Computed values

Formula & Symmetry & Method & Result \\
\hline
C7H7BrO & P21 & r2SCAN+rVV10 & second-order elastic constant C$_{46}$ 3.4 GPa \\
AlAs(100) [F-43m] deposited on MgF$_{2}$(100) [P4$_{2}$/mnm] & - & r2SCAN+rVV10 & work of separation per unit area 1.07 J/m^2; closest atomic contact across the interface 1.73 angstrom; dipole-induced potential shift at the interface 1.22 eV \\
hexagonal GaZnY & No. 194 & r²SCAN & principal component of the electric field gradient at the yttrium site -1.98 ×10²¹ V/m²; EFG asymmetry parameter η at the Y site 0.00; principal component of the electric field gradient at the zinc site 7.30 ×10²¹ V/m²; EFG asymmetry parameter η at the Zn site 0.00; magnitude of the Zn quadrupole coupling constant 21.5 MHz; highest nuclear quadrupole resonance frequency of zinc 6.46 MHz \\
orthorhombic GaNb & No. 63 & r²SCAN & first-neighbor distance r(Ga–Ga) 2.44 angstrom; d$_{NN}$(Nb–Ga) 2.64 angstrom \\